- CuSrCl<sub>4</sub> (I4/mcm): DFT (r2SCAN) (remark: another spin order may be lower) total magnetic moment per formula unit 1.00 μB
- PtSbAs (Pbca): r²SCAN+rVV10 net magnetic moment 0.00 μB/formula unit
- WC-type NbN (P-6m2): DFT (r2SCAN) total spin moment per formula unit 0.00 μB
- FeTaTe3 (P21/m): r²SCAN+rVV10 total spin moment per formula unit 0.00 μB
- MnHfAs<sub>2</sub> (P3m1): DFT (r2SCAN) total magnetic moment 0.00 μB/formula unit
- BPS<sub>4</sub> (P-42c): rev-vdW-DF2 net magnetic moment 0.00 μB per formula unit
- La<sub>3</sub>BaSb<sub>2</sub>Te<sub>2</sub> (P4/mmm): r²SCAN+rVV10 total magnetic moment 0.00 μB per formula unit
- AlAuFe<sub>8</sub> (Pmma): DFT (r2SCAN) magnetic moment per formula unit 20.89 μB
- Li4AgI5 (I4/m): HSEsol net magnetic moment 0.00 μB/formula unit
- Li2Al3O4N (Cmc21): DFT (r2SCAN) total spin moment 0.00 μB per formula unit
- zinc blende GaSb (F-43m): DFT (r2SCAN) magnetic moment 0.00 μB per formula unit
- CoPdNi4 (P2/m): rMS-RPBEl (remark: another spin order may be lower) magnetic moment 5.22 μB per formula unit
- U<sub>4</sub>O<sub>7</sub> (P-43m): DFT (r2SCAN) magnetic moment per formula unit 9.98 μB
- LiMn<sub>2</sub>P<sub>3</sub>O<sub>11</sub> (C2): DFT (r2SCAN) (remark: the magnetic order is undecided) magnetic moment 0.00 μB/formula unit
- LuK<sub>3</sub>Br<sub>6</sub> (R3): r²SCAN0 magnetic moment 0.00 μB per formula unit
- NiCu3Al6 (P3m1): DFT-PBE magnetic moment 0.00 μB per formula unit
- RhMgSrH<sub>6</sub> (F-43m): DFT (r2SCAN) magnetic moment per formula unit 0.00 μB
- NbI<sub>2</sub>Br<sub>2</sub> (P-1): r²SCAN+D4 total spin moment 0.00 μB/formula unit
- Ni<sub>3</sub>Cu<sub>2</sub>Na<sub>5</sub>O<sub>10</sub> (P-1): r²SCAN+U (remark: the magnetic order is undecided) magnetic moment 0.00 μB per formula unit
- V<sub>2</sub>MgF<sub>6</sub> (C2/m): HISS (remark: not the ground state) total magnetic moment per formula unit 6.00 μB
- V2MoCr (R-3m): DFT (r2SCAN) net magnetic moment per f.u. 0.00 μB
- ThCr2Si2-type Co<sub>2</sub>SrSi<sub>2</sub> (I4/mmm): DFT-PBEsol magnetic moment per formula unit 0.00 μB
- AlFe<sub>3</sub> (Pm-3n): DFT (r2SCAN) magnetic moment 7.32 μB per formula unit
- NbFeSn<sub>2</sub>O<sub>6</sub> (P4/mmm): DFT-PBEsol (remark: doubtful; another spin order may be lower) total spin moment 2.67 μB/formula unit
- DyNi4Sn (Cmmm): DFT-PBEsol (remark: another spin order may be lower) magnetic moment 4.81 μB/formula unit
- ZrGa<sub>2</sub>F<sub>6</sub> (P-3m1): HSE06+D3 total magnetic moment per formula unit 0.00 μB
- CoHf<sub>2</sub>SrP<sub>4</sub> (P2<sub>1</sub>/m): DFT (r2SCAN) (remark: the magnetic order is undecided) total spin moment 0.45 μB per formula unit
- Mn2Fe5Pd (Imm2): DFT-PBEsol (remark: not the ground state) total magnetic moment per formula unit 3.45 μB
- Ta<sub>3</sub>PbS<sub>6</sub> (P6<sub>3</sub>/mcm): DFT (r2SCAN) magnetic moment 0.00 μB per formula unit
- Ta<sub>4</sub>Ba<sub>3</sub>O<sub>12</sub> (P4/mmm): DFT (r2SCAN) net magnetic moment 0.00 μB/formula unit
- AlIrU (P-62m): r²SCAN+rVV10 total spin moment per formula unit 0.00 μB
- Ni<sub>11</sub>MgH<sub>6</sub> (P-3m1): DFT-PBE total spin moment 1.11 μB per formula unit